## IOV (Pmmn)
r2SCAN+U+rVV10 results
sizes of spin moments (with spin-orbit coupling, V): 1.54 μB

## wurtzite-stannite Cu2CdGeS4 (Pmn21), holes
HSE06 + spin-orbit coupling results
Seebeck coefficient at 900 K (doping 1e+18 per cm³): 721 μV/K
Seebeck coefficient at 900 K (doping 1e+19 per cm³): 523 μV/K
Seebeck coefficient at 900 K (doping 1e+20 per cm³): 329 μV/K
Seebeck coefficient at 900 K (doping 1e+21 per cm³): 156 μV/K

## Co2Cs2I17La10 (C2/m)
r2SCAN+rVV10 results
quadrupole coupling size (Co): 197 MHz
highest NQR line (Co): 42.0 MHz

## BaF6V2 (P-31m)
r2SCAN+U results
Neel temperature: 30 K
mean field temperature: 85 K
Curie Weiss temperature: -86 K
magnon bandwidth: 15 meV
fastest magnon speed: 5.0 km/s

## PdSbSm (P6_3/mmc)
DFT-r2SCAN results
volume: 23.7 Å³ per atom

## MgTe3Zr (Pc)
r2SCAN+rVV10 results
density: 5.02 g/cm³
energy above competing phases: 42 meV/atom
cohesive energy: 4.07 eV/atom
states at Fermi level: 0.09 per eV per atom

## Mg2MoPt9 (P4/mmm)
DFT-r2SCAN results
shear modulus: 99.9 GPa
Young's modulus: 262 GPa
Poisson ratio: 0.31
density: 17.3 g/cm³
hydrostatic bulk modulus: 228 GPa
universal anisotropy index: 0.23

## Al2O6Zn3 (R3m)
Boltzmann equation in r2SCAN results
share of the lattice thermal conductivity that is tunnelling between modes in r2SCAN at 300 K: 2.54 %
ratio of the best direction's lattice thermal conductivity to the worst's at 300 K by the Boltzmann equation in r2SCAN: 1.81
lattice thermal conductivity in its worst direction at 300 K by the Boltzmann equation in r2SCAN: 8.91 W/(m K)
mean width of the phonons, as a share of their frequency, in r2SCAN at 300 K: 1.9 %
mean lattice thermal conductivity at 300 K by the Boltzmann equation in r2SCAN: 13.70 W/(m K)

## Cu10Fe2S13Sb4 (I-42m)
DFT-r2SCAN results
energy above hull: 71 meV/atom
cohesive energy: 3.64 eV/atom
density: 4.96 g/cm³
formation energy with spin-orbit coupling: -0.299 eV/atom

## Au2Cl6Pu (C2/c)
DFT-HSE06 results
computed least direct gap: 0.34 eV

## HfO2 (Pca21), Si on Hf's site next to Ta on Hf's site
DFT-HSE06 results
remark: the host may rearrange around Si_Hf–Ta_Hf(+3)
transition level above valence band (+3/+2): 0.35 eV
transition level below conduction band (+3/+2): 5.73 eV

## F7GeTa (P2_1/m)
r2SCAN+rVV10 shifted to the HSE06 gap results
refractive index at long wavelengths: 1.69
electronic permittivity: 2.84
refractive index at 589 nm: 1.71
birefringence at long wavelengths: 0.042
birefringence at 589 nm: 0.045
Abbe number: 43

## Br6H2W (C2/c)
r2SCAN+U+rVV10 results
mean electron effective mass: 18.00 electron masses

## N2O2S3 (C2/c)
r2SCAN+rVV10 results
mean Bader charge (N): -1.51 e
mean Bader charge (S): 1.85 e
mean Bader charge (O): -1.27 e

## Fm-3m CoSi2(111) on C2/m In2Ge2O7(010)
r2SCAN+rVV10 results
remark: this method failed a lab check: work of separation
work of separation: 1.85 J/m²

## V10CuAu (C2/m)
r2SCAN+SOC results
density of states within about 0.4 eV of the Fermi level: 1.015 states/eV per atom

## Pnma NiSi(011) on P212121 KAs(001)
r2SCAN+rVV10 results
remark: this method failed a lab check: work of separation
work of separation: 0.841 J/m²

## Ca4O5Ti (Cmcm)
r2SCAN+U results
volume: 13.1 Å³ per atom

## ordered GaSe0.75S0.25 (Pmn2_1), neutral interstitial hydrogen atom, calculated in a cell of 32 atoms
HSE06+D3(BJ) results
computed widest gap near the Fermi level: 1.321 eV
computed gap between filled and empty levels: 0.000 eV

## C10H24CoN2O16S2 (P-1)
r2SCAN+U+rVV10 results
nearest neighbours (H–O): 0.97 Å
nearest neighbours (N–H): 1.05 Å
nearest neighbours (H–C): 1.08 Å
nearest neighbours (C–O): 1.28 Å
nearest neighbours (C–C): 1.36 Å
nearest neighbours (O–S): 1.45 Å

## NbPdRh2 (R-3m)
DFT-r2SCAN results
bulk modulus: 248 GPa

## AsF4 (P1), pressure: 6 GPa
rVV10 results
lowest optical phonon at the zone centre (negative if imaginary): 68.56 cm⁻¹

## VPd5Si (P4/mmm)
PBEsol+DMFT results
largest lasting moment of a d shell in the paramagnet: 2.053 μB
largest instantaneous moment of a d shell: 2.586 μB

## GeNa2O6Te (P-31c), T = 300 K
DFT-r2SCAN results
lattice thermal conductivity within one 100 nm grain (a): 7.2 W/(m K)
lattice thermal conductivity within one 100 nm grain (b): 7.2 W/(m K)
lattice thermal conductivity within one 100 nm grain (c): 2.2 W/(m K)